At the r²SCAN+rVV10 level, monoclinic MnY₄Se₇ (Cm, no. 8) shows an elastic constant (C11) of 105 GPa, an elastic constant (C12) of 41.3 GPa, an elastic constant (C13) of 49.5 GPa, an elastic constant (C22) of 136 GPa, an elastic constant (C23) of 41.6 GPa and an elastic constant (C33) of 111 GPa.
According to r²SCAN+rVV10, monoclinic W₂AcAs₅ (P2₁, no. 4) (NM calculation) has a formation energy of -0.43 eV per atom.
According to r2SCAN meta-GGA, orthorhombic Al₅Ag₅Ca₂ (Pmmm, no. 47) has a volume of 19.4 Å³ per atom.
At the r2SCAN meta-GGA level, rhombohedral Cu₂MgCa (R3̄m, no. 166) shows a field gradient Vzz (Ca) of -2.61 ×10²¹ V/m², a field gradient's asymmetry (Ca) of 0.00, a quadrupole coupling size (Ca) of 2.58 MHz, a highest NQR line (Ca) of 0.552 MHz, a field gradient Vzz (Mg) of 2.69 ×10²¹ V/m² and a field gradient's asymmetry (Mg) of 0.00.